Calculated properties

At the r²SCAN level, tetragonal PbTiO2S (P4/mmm, #123) shows a unit cell volume of 77.03 Å³ and a number of atoms in the cell of 5.